Y24Al7RhO48 (P1) | DFT-r2SCAN | G-modulus: 65 GPa | Young's modulus: 171 GPa
Cl6 In1 Mg1 Tl1 (P-31c, trigonal) | r2SCAN+rVV10 | B_0: 23 GPa
Na3Sc2AlSe6 (C2/m) | DFT-r2SCAN | size of the Al NMR quadrupolar coupling C_Q: 0.914 MHz | frequency of the uppermost Al NQR line: 0.271 MHz
Ba3YMg4 (P4/mmm) | DFT-r2SCAN | average Bader volume per Ba atom: 35.7 Å3 | average Bader volume per Y atom: 27.5 Å3 | average Bader volume per Mg atom: 41.5 Å3
tetragonal ZnSiAs2(100)/zinc-blende BeTe(100) junction, coincidence cell 2 | r2SCAN+rVV10 with dielectric-dependent hybrid r2SCAN band edges (remark: not checked against measurements) | barrier height for holes going from ZnSiAs2 to BeTe: -0.04 eV | barrier height for electrons going from BeTe to ZnSiAs2: -0.99 eV
Cs2AgAuTiS4 (C222), at 1.5 GPa | MS-PBEl | theoretical minimum direct band gap: 1.991 eV
HfZrIr2Co2In2 (P-4m2), -1.6% biaxial strain in the (001) plane | HSE03 | density of states within about 0.2 eV of the Fermi energy: 0.273 states/eV per atom | spin polarization around the Fermi energy: 80.33 % | largest local spin magnetic moment μ_spin: 1.617 Bohr magnetons
C2 Fe1 La2 (C2/m, monoclinic) | DFT-r2SCAN | ω_p: 1.68 eV | rms Fermi velocity ⟨v_F²⟩^(1/2): 2.35 ×10⁵ m/s | product of resistivity and mean free path: 45.0 ×10⁻¹⁶ Ω m² | minimum unscreened plasma frequency: 1.16 eV | ω_p,max: 2.31 eV | ρλ product along the best axis: 25.3 ×10⁻¹⁶ Ω m²
HfRuRh2B (P4/mmm) | DFT-PBEsol | lowest zone-centre optic mode frequency (negative when imaginary): 115.9 cm⁻¹ | phonon-induced electrical resistivity parallel to the basal plane at 300 K: 41.79 μΩ cm | phonon-limited resistivity along the c axis at 300 K: 22.16 μΩ cm | EPC constant λ: 0.465 | electronic mean free path at T = 300 K: 5.234 nm
Cu2 In4 Y3 (C2/m, monoclinic) | DFT-r2SCAN | mean net atomic charge of Y from Bader analysis: 1.60 e | mean net atomic charge of Cu from Bader analysis: -0.77 e | mean net atomic charge of In from Bader analysis: -0.81 e
Sr3PdBi3 (C2/m) | r2SCAN+rVV10 | E_f: -0.9 eV/atom
As2 Mn1 O4 (P2_1/c, monoclinic) | r2SCAN+U+rVV10 | volume per atom: 15 A^3/atom
In1 Ni1 S3 Ti1 (P2_1/m, monoclinic) | DFT-r2SCAN | Ni–S nearest-neighbor distance: 2.21 Å | Ti–S nearest-neighbor distance: 2.39 Å | In–S nearest-neighbor distance: 2.92 Å
As2 Ga2 Sr1 (P2/m, monoclinic) | DFT-r2SCAN | volumetric mass density: 5.13 g/cm³ | decomposition energy (negative if stable): -21 meV per atom | E_coh: 3.43 eV/atom; vs experiment: density = 5.175 g/cm³ (monoclinic, 200 K, X-ray density)
Ag1 Cu1 O2 (P6_3/mmc, hexagonal) | r2SCAN shifted to the HSE06 gap | theoretical absorption edge offset above E_g: 1.30 eV | absorption threshold for vertical transitions at α = 10 μm⁻¹: 2.49 eV | direct contribution to the absorption coefficient at 589 nm: 0.11 per μm | ideal solar cell efficiency for a 0.5 μm thick absorber with direct absorption only: 6.2 %
Ag1 In1 Sn2 (P4/mmm, tetragonal), [100]–[001] shear strain: +2.25% | DFT-PBEsol | lowest zone-centre optic mode frequency (negative when imaginary): 39.61 cm⁻¹
BaCaAs2 (P-6m2) | r2SCAN+rVV10 | mean Ba on-site force constant: 68 N/m | mean Ca on-site force constant: 80 N/m | mean As on-site force constant: 89 N/m
Cr1 Na4 O4 (P-1, triclinic) | r2SCAN+U | number of electrons in occupied 3d states per Cr atom: 4.0 | Cr 3d-band center vs. VBM (occupied states): -3.68 eV | number of electrons in occupied 2p states per O atom: 5.1 | O 2p-band center vs. VBM (occupied states): -3.47 eV
C4H3CuI2N2 (P21/c) | r2SCAN+rVV10 | distance to the convex hull: 284 meV per atom | E_coh: 4.49 eV/atom | volumetric mass density: 3.53 g/cm³ | DFT+SOC formation energy: 0.056 eV/atom
HgBeZn2S2Se2 (P2) | DFT-r2SCAN | volume per atom: 21 A^3/atom
Ca2 Pt1 Si3 (P6/mmm, hexagonal) | DFT-r2SCAN | theoretical electronic band gap: 0.0 eV
Co2 Ni2 Ru3(10-11) (R-3m, rhombohedral), d_slab = 8.9 Å | MACE-MPA-0 (machine-learned potential) | specific surface energy: 2.4 J m-2
Ge2SiSe6 (C2/c) | r2SCAN+rVV10 | volume per atom: 27 A^3/atom
Cu3 In3 O8 (P2_1/c, monoclinic) | DFT-r2SCAN | number of electrons in occupied 2p states per O atom: 5.0 | O 2p-band center vs. VBM (occupied states): -3.48 eV
Ce1 K2 Mn1 O4 (P2/m, monoclinic) | r2SCAN+U | volume per atom: 16 A^3/atom
Au4 Ba1 Ca1 In2 (R-3m, rhombohedral) | DFT-r2SCAN | number of electrons in occupied 5p states per Ba atom: 6.0 | mean energy of the filled barium 5p states measured from the Fermi level: -13.85 eV | number of electrons in occupied 5d states per Au atom: 9.7 | mean energy of the filled gold 5d states measured from the Fermi level: -4.66 eV | number of electrons in occupied 5s states per In atom: 1.5 | mean energy of the filled indium 5s states measured from the Fermi level: -5.71 eV
Ag2 Cu5 (R-3m, rhombohedral) | EAM (force field) | volume per atom: 14 A^3/atom
Ag2 Ba1 Se3 Si1 Te1 (P1, triclinic) | r2SCAN+rVV10 | elastic constant C24: -5.7 GPa | elastic constant C25: 5.2 GPa | elastic constant C26: -7.1 GPa | elastic constant C34: -3.8 GPa | elastic constant C35: 9.0 GPa | elastic constant C36: -1.5 GPa
Al2 Co1 O18 Sr6 Ta3(011) (Immm, orthorhombic), without spin polarization | r2SCAN+rVV10 (remark: may be polar) | specific surface energy: 2.5 J m-2
C5H4AgF3N2O3S (C2/c, monoclinic) | r2SCAN+rVV10 shifted to the HSE06 gap | index of refraction at 16° to the a-axis for a wavelength of 589 nm: 1.60 | n_b(589 nm): 1.71 | refractive index (589 nm, 14° from c): 1.79
Mg2TiO3 (P-1) | DFT-r2SCAN | theoretical electronic band gap: 0.8 eV
Ti2SnC MAX phase (P63/mmc), (10-10) surface, ending in Sn (out of Ti2Sn) over 2 Ti (out of Ti2Sn) and 2 C | DFT-r2SCAN | vertical relaxation of surface tin (negative towards the centre of the slab): 0.08 Å